{"formula": "Dy₂W₃O₁₂", "sg": "C2/c, #15", "xc": "DFT (r2SCAN)", "electrons per atom (filled shells, Dy 5d)": 1.1, "band centre from the valence band top (filled shells, Dy 5d) [eV]": -3.03, "electrons per atom (filled shells, W 5d)": 3.1, "band centre from the valence band top (filled shells, W 5d) [eV]": -3.83, "electrons per atom (filled shells, O 2p)": 4.8, "band centre from the valence band top (filled shells, O 2p) [eV]": -2.16}
{"formula": "Sn₃TeSe₆", "sg": "P2₁/m, #11", "xc": "r²SCAN+rVV10", "electrons per atom (filled shells, Sn 5s)": 1.7, "band centre from the Fermi level (filled shells, Sn 5s) [eV]": -6.31, "electrons per atom (filled shells, Sn 5p)": 1.9, "electrons per atom (filled shells, Te 5s)": 1.9, "band centre from the Fermi level (filled shells, Te 5s) [eV]": -12.02, "electrons per atom (filled shells, Te 5p)": 3.2}
{"formula": "Ca₂RuN₃", "sg": "Cmce, #64", "xc": "DFT (r2SCAN)", "electrons per atom (filled shells, Ru 4d)": 6.1, "band centre from the Fermi level (filled shells, Ru 4d) [eV]": -5.04, "electrons per atom (filled shells, N 2p)": 4.3, "band centre from the Fermi level (filled shells, N 2p) [eV]": -4.09}
{"formula": "Fe2ZrIn", "sg": "Pmma", "xc": "DFT (r2SCAN)", "electrons per atom (filled shells, In 5p)": 2.5, "band centre from the Fermi level (filled shells, In 5p) [eV]": -3.02}
{"formula": "La₂ZrN₂Te₂", "sg": "I4/mmm, #139", "xc": "DFT (r2SCAN)", "electrons per atom (filled shells, La 5d)": 1.6, "band centre from the valence band top (filled shells, La 5d) [eV]": -2.77, "electrons per atom (filled shells, La 4f)": 0.2, "band centre from the valence band top (filled shells, La 4f) [eV]": -1.75, "electrons per atom (filled shells, Zr 4d)": 2.2, "band centre from the valence band top (filled shells, Zr 4d) [eV]": -3.16}
{"formula": "Mg3In3Sn2", "sg": "Pmmm", "xc": "DFT (r2SCAN)", "electrons per atom (filled shells, Sn 5p)": 3.1, "band centre from the Fermi level (filled shells, Sn 5p) [eV]": -2.93}
{"formula": "VNiPt6", "sg": "P4/mmm", "xc": "DFT (r2SCAN)", "electrons per atom (filled shells, V 3d)": 3.7, "band centre from the Fermi level (filled shells, V 3d) [eV]": -2.47, "electrons per atom (filled shells, Ni 3d)": 8.7, "band centre from the Fermi level (filled shells, Ni 3d) [eV]": -1.89, "electrons per atom (filled shells, Pt 5d)": 8.9, "band centre from the Fermi level (filled shells, Pt 5d) [eV]": -3.79}
{"formula": "SrScTiPt2", "sg": "I-4m2", "xc": "DFT (r2SCAN)", "electrons per atom (filled shells, Sc 3d)": 1.9, "band centre from the Fermi level (filled shells, Sc 3d) [eV]": -2.48, "electrons per atom (filled shells, Ti 3d)": 2.9, "band centre from the Fermi level (filled shells, Ti 3d) [eV]": -1.87, "electrons per atom (filled shells, Pt 5d)": 9.0, "band centre from the Fermi level (filled shells, Pt 5d) [eV]": -3.97}
{"formula": "Sc₆CuSb₂", "sg": "P6̄2m, #189", "xc": "DFT (r2SCAN)", "electrons per atom (filled shells, Sc 3d)": 1.9, "band centre from the Fermi level (filled shells, Sc 3d) [eV]": -1.58, "electrons per atom (filled shells, Cu 3d)": 9.6, "band centre from the Fermi level (filled shells, Cu 3d) [eV]": -3.46, "electrons per atom (filled shells, Sb 5s)": 1.6, "band centre from the Fermi level (filled shells, Sb 5s) [eV]": -10.20}
{"formula": "LaFe₅Al₇", "sg": "Imm2, #44", "xc": "DFT (r2SCAN)", "electrons per atom (filled shells, La 5d)": 2.7, "band centre from the Fermi level (filled shells, La 5d) [eV]": -2.51, "electrons per atom (filled shells, La 4f)": 0.2, "band centre from the Fermi level (filled shells, La 4f) [eV]": -1.75, "electrons per atom (filled shells, Fe 3d)": 6.8, "band centre from the Fermi level (filled shells, Fe 3d) [eV]": -2.48}
{"formula": "SrGa₄O₇", "sg": "Pmn2₁, #31", "xc": "DFT (r2SCAN)", "electrons per atom (filled shells, Ga 4s)": 0.5, "band centre from the valence band top (filled shells, Ga 4s) [eV]": -5.14, "electrons per atom (filled shells, Ga 4p)": 0.8, "band centre from the valence band top (filled shells, Ga 4p) [eV]": -3.01, "electrons per atom (filled shells, O 2p)": 5.0, "band centre from the valence band top (filled shells, O 2p) [eV]": -1.85}
{"formula": "Nb₄FeSi", "sg": "I422, #97", "xc": "DFT (r2SCAN)", "electrons per atom (filled shells, Nb 4d)": 4.3, "band centre from the Fermi level (filled shells, Nb 4d) [eV]": -2.01, "electrons per atom (filled shells, Fe 3d)": 6.7, "band centre from the Fermi level (filled shells, Fe 3d) [eV]": -2.40, "electrons per atom (filled shells, Si 3p)": 2.9, "band centre from the Fermi level (filled shells, Si 3p) [eV]": -3.57}
{"formula": "LaCrC", "sg": "P4/nmm, #129", "xc": "r²SCAN+rVV10", "electrons per atom (filled shells, C 2p)": 3.2, "band centre from the Fermi level (filled shells, C 2p) [eV]": -3.52}
{"formula": "KHg₂RhCl₈", "sg": "P1̄, #2", "xc": "r²SCAN+rVV10", "electrons per atom (filled shells, K 3p)": 6.0, "band centre from the valence band top (filled shells, K 3p) [eV]": -12.32, "electrons per atom (filled shells, Hg 5d)": 10, "band centre from the valence band top (filled shells, Hg 5d) [eV]": -5.81, "electrons per atom (filled shells, Rh 4d)": 7.6, "band centre from the valence band top (filled shells, Rh 4d) [eV]": -2.16}
{"formula": "TeOF₂", "sg": "Pnna, #52", "xc": "r²SCAN+rVV10", "electrons per atom (filled shells, Te 5s)": 1.5, "band centre from the valence band top (filled shells, Te 5s) [eV]": -7.95, "electrons per atom (filled shells, Te 5p)": 1.6, "band centre from the valence band top (filled shells, Te 5p) [eV]": -4.78, "electrons per atom (filled shells, O 2p)": 5.0, "band centre from the valence band top (filled shells, O 2p) [eV]": -3.16}
{"formula": "Ba₂SrIn₂Sb₄", "sg": "C2/m, #12", "xc": "r²SCAN+rVV10", "electrons per atom (filled shells, Ba 5p)": 6.0, "band centre from the Fermi level (filled shells, Ba 5p) [eV]": -14.10, "electrons per atom (filled shells, In 5s)": 1.2, "band centre from the Fermi level (filled shells, In 5s) [eV]": -6.19, "electrons per atom (filled shells, In 5p)": 1.9, "electrons per atom (filled shells, Sb 5s)": 1.7}
{"formula": "ScPdCuAu", "sg": "I4̄m2, #119", "xc": "DFT (r2SCAN)", "electrons per atom (filled shells, Au 5d)": 9.6, "band centre from the Fermi level (filled shells, Au 5d) [eV]": -5.39}
{"formula": "švenekite (CaH₄As₂O₈)", "xc": "DFT (r2SCAN)", "electrons per atom (filled shells, O 2p)": 5.0, "band centre from the valence band top (filled shells, O 2p) [eV]": -2.23}
{"formula": "La4IrZn", "sg": "F-43m", "xc": "DFT (r2SCAN)", "electrons per atom (filled shells, Zn 3d)": 10, "band centre from the Fermi level (filled shells, Zn 3d) [eV]": -6.90}
{"formula": "NpCl₂F₅", "sg": "P1̄, #2", "xc": "r²SCAN+rVV10", "electrons per atom (filled shells, Np 6d)": 1.2, "band centre from the valence band top (filled shells, Np 6d) [eV]": -5.63, "electrons per atom (filled shells, Np 5f)": 3.5, "band centre from the valence band top (filled shells, Np 5f) [eV]": -2.70, "electrons per atom (filled shells, Cl 3p)": 4.8, "band centre from the valence band top (filled shells, Cl 3p) [eV]": -2.61}
{"formula": "Rh₄CuGa₃", "sg": "R3̄m, #166", "xc": "DFT (r2SCAN)", "electrons per atom (filled shells, Rh 4d)": 8.4, "band centre from the Fermi level (filled shells, Rh 4d) [eV]": -2.60, "electrons per atom (filled shells, Cu 3d)": 9.7, "band centre from the Fermi level (filled shells, Cu 3d) [eV]": -2.42, "electrons per atom (filled shells, Ga 4s)": 1.0, "band centre from the Fermi level (filled shells, Ga 4s) [eV]": -7.60}
{"formula": "La₃BeInS₇", "sg": "P6₃, #173", "xc": "DFT (r2SCAN)", "electrons per atom (filled shells, La 5d)": 1.7, "electrons per atom (filled shells, La 4f)": 0.2, "band centre from the valence band top (filled shells, La 4f) [eV]": -1.24, "electrons per atom (filled shells, In 5s)": 0.9, "band centre from the valence band top (filled shells, In 5s) [eV]": -6.67, "electrons per atom (filled shells, In 5p)": 1.6}
{"formula": "SrCu₂SiSe₄", "sg": "I222, #23", "xc": "DFT (r2SCAN)", "electrons per atom (filled shells, Cu 3d)": 9.8, "band centre from the valence band top (filled shells, Cu 3d) [eV]": -2.42, "electrons per atom (filled shells, Si 3p)": 2.3, "electrons per atom (filled shells, Se 4p)": 4.8, "band centre from the valence band top (filled shells, Se 4p) [eV]": -4.03}
{"formula": "CaSb₂", "sg": "Cmcm, #63", "xc": "r²SCAN+rVV10", "electrons per atom (filled shells, Sb 5s)": 1.8, "band centre from the Fermi level (filled shells, Sb 5s) [eV]": -9.31, "electrons per atom (filled shells, Sb 5p)": 3.8, "band centre from the Fermi level (filled shells, Sb 5p) [eV]": -2.81}
{"formula": "LiCaPO₄", "sg": "P31c, #159", "xc": "DFT (r2SCAN)", "electrons per atom (filled shells, P 3p)": 1.0, "band centre from the valence band top (filled shells, P 3p) [eV]": -4.85, "electrons per atom (filled shells, O 2p)": 5.2, "band centre from the valence band top (filled shells, O 2p) [eV]": -2.57}
{"formula": "HfTaAlC", "sg": "P-6m2", "xc": "DFT (r2SCAN)", "electrons per atom (filled shells, C 2p)": 3.3, "band centre from the Fermi level (filled shells, C 2p) [eV]": -4.46}
{"formula": "FeMoF5", "sg": "C2/c", "xc": "r²SCAN+U", "electrons per atom (filled shells, Fe 3d)": 6.1, "band centre from the valence band top (filled shells, Fe 3d) [eV]": -3.30, "electrons per atom (filled shells, Mo 4d)": 3.8, "band centre from the valence band top (filled shells, Mo 4d) [eV]": -3.20, "electrons per atom (filled shells, F 2p)": 5.7, "band centre from the valence band top (filled shells, F 2p) [eV]": -5.29}
{"formula": "AlSbO4", "sg": "I41md", "xc": "DFT (r2SCAN)", "electrons per atom (filled shells, O 2p)": 5.1, "band centre from the valence band top (filled shells, O 2p) [eV]": -3.20}
{"formula": "Li₃SbO₄", "sg": "P2/c, #13", "xc": "DFT (r2SCAN)", "electrons per atom (filled shells, Sb 5s)": 0.7, "band centre from the valence band top (filled shells, Sb 5s) [eV]": -7.39, "electrons per atom (filled shells, Sb 5p)": 1.1, "band centre from the valence band top (filled shells, Sb 5p) [eV]": -4.13, "electrons per atom (filled shells, O 2p)": 5.2, "band centre from the valence band top (filled shells, O 2p) [eV]": -1.80}
{"formula": "BaCr2AsO10", "sg": "P-1", "xc": "DFT (r2SCAN)", "electrons per atom (filled shells, Ba 5p)": 5.9, "band centre from the valence band top (filled shells, Ba 5p) [eV]": -9.78, "electrons per atom (filled shells, Cr 3d)": 3.9, "band centre from the valence band top (filled shells, Cr 3d) [eV]": -3.50, "electrons per atom (filled shells, As 4s)": 0.5, "band centre from the valence band top (filled shells, As 4s) [eV]": -8.97}
{"formula": "La₃Co₇C₂", "sg": "R3̄m, #166", "xc": "DFT (r2SCAN)", "electrons per atom (filled shells, La 5d)": 2.6, "band centre from the Fermi level (filled shells, La 5d) [eV]": -2.54, "electrons per atom (filled shells, La 4f)": 0.3, "band centre from the Fermi level (filled shells, La 4f) [eV]": -1.53, "electrons per atom (filled shells, Co 3d)": 7.8, "band centre from the Fermi level (filled shells, Co 3d) [eV]": -1.71}
{"formula": "La₂Ni₃AuGe₄", "sg": "P4̄m2, #115", "xc": "DFT (r2SCAN)", "electrons per atom (filled shells, Au 5d)": 9.5, "band centre from the Fermi level (filled shells, Au 5d) [eV]": -5.35, "electrons per atom (filled shells, Ge 4s)": 1.4, "band centre from the Fermi level (filled shells, Ge 4s) [eV]": -8.83, "electrons per atom (filled shells, Ge 4p)": 3.0, "band centre from the Fermi level (filled shells, Ge 4p) [eV]": -3.19}